First-principles data

compound; space group; case; method; remark; result
Mg3Hg3CdPb; No. 166; -; GGA-PBEsol; -; formation energy -0.15 eV per atom
HeCoF3; No. 141; -; r²SCAN+U; -; "density 3.00 g/cm³; energy above competing phases 38 meV/atom"
ScAlF6; P312; temperature: 300; Boltzmann equation in r²SCAN; -; mean lattice thermal conductivity in r2SCAN at 300 K 10.8 W/(m K)
K2PdAs2; Cmcm; -; an optimally tuned hybrid with spin-orbit coupling; -; calculated band gap 1.74 eV
Ta8CoTe; No. 12; -; r²SCAN+rVV10; -; net magnetic moment 0.00 μB per atom
Cd2HgS3; No. 119; biaxial ε∥ = +2%, (001) plane; DFT-LDA; -; "energy relative to the unstrained cell 2.654 meV/atom; mean in-plane stress, positive in tension 0.925 GPa"
Ba4CdZnAs4; No. 23; -; r²SCAN+rVV10; -; formation energy -1.14 eV per atom
GdInBi; No. 129; -; GGA-PBE; -; "density 8.89 g/cm³; energy above competing phases 81 meV/atom; cohesive energy 3.38 eV/atom; states at Fermi level 0.53 per eV per atom"
Ti2CuAl; No. 123; -; MACE-MPA-0 (machine-learned potential); -; lowest optical phonon at the zone centre (negative if imaginary) 148.0 cm⁻¹
ZrMn6Sn2Ge2As2; P6/mmm; -; r²SCAN; -; net magnetic moment 0.00 μB per atom
FeZrF6; No. 2; -; r²SCAN+U; -; volume 15.4 Å³ per atom
NiAs-type scandium monotelluride; -; -; r²SCAN; -; "width of the clear window above the lowest plasmon 0.00 eV; width of the hyperbolic range of photon energy 0.00 eV; chroma C* 7; lightness L* 53; redness a* 4; yellowness b* -6"
YNi2Si2; No. 139; uniaxial [001] strain of -1%; GGA-PBEsol; -; calculated band gap 0.00 eV
NaPdTe; No. 216; -; linear response in r²SCAN; -; electron-phonon coupling λ 0.55
Li2SmCuAs2; P63mc; -; r²SCAN; 4f levels left out; calculated band gap 0.39 eV
Mo2CH; No. 194; non-spin-polarized; r²SCAN; -; volume 9.7 Å³ per atom